Simulation summary

rhombohedral K4CdBi2 (space group R-3m, no. 166) / r²SCAN / volume of the conventional unit cell (hexagonal axes): 987.9 Å³ / number of atoms in the cell: 21
Li2TaSbO6 (space group R-3) / PBE / cell volume (hexagonal axes, Z = 3): 324.0 Å³
Th2Pb (space group I4/mcm) / r²SCAN / unit cell volume: 386.5 Å³ / number of formula units Z: 4
orthorhombic MgCd2SSe2 (space group Immm, no. 71) / r²SCAN / conventional cell volume: 256.4 Å³ / number of atoms in the cell: 12
tetragonal CsFeZnP2 (space group I-4m2, no. 119) / r²SCAN / volume of the conventional unit cell (Z = 2): 233.5 Å³ / volume per atom: 23.35 Å³
monoclinic TaNbAu10 (space group C2/m, no. 12) / HSE06 / unit-cell volume: 421.5 Å³ / number of atoms in the cell: 24
rhombohedral Sb2Se2Te (space group R-3m, no. 166) / PBE+D3(BJ) / unit-cell volume (hexagonal axes): 417.8 Å³ / number of atoms in the cell: 15 / volume per atom: 27.85 Å³
cubic Rb2AgIrF6 (space group Fm-3m, no. 225) / PET-OMAD-S (machine-learned potential) / volume of the unit cell: 662.3 Å³ / number of formula units Z: 4